Simulation summary

r²SCAN shifted to the HSE06 gap gives CrPaSe4 (C2/c) a refractive index at 589 nm (along c) of 4.07, a refractive index at 589 nm (along b) of 4.39 and a refractive index at 589 nm (perpendicular to the bc plane) of 4.43.

HSE06 predicts that Ba2GeSb2 (C2/m) has a calculated band gap of 0.2 eV.

r²SCAN gives Ga3MgY (#63) a unscreened plasma energy of free electrons of 4.36 eV, a least unscreened plasma energy over polarisations of 3.16 eV, a lowest plasmon of 13.76 eV, a sunlight absorbed by an opaque piece of 46 %, a daylight through a 10 nm film of 27 % and a width of hyperbolic range of 0.00 eV.

r²SCAN predicts that Ga3AgY2 (#156) has a plasma frequency of 2.52 eV, a rms Fermi velocity of 5.05 ×10⁵ m/s, a resistivity times mean free path of 41.0 ×10⁻¹⁶ Ω m², a lowest plasma frequency of 1.49 eV, a highest plasma frequency of 2.90 eV and a resistivity times mean free path along best axis of 32.1 ×10⁻¹⁶ Ω m².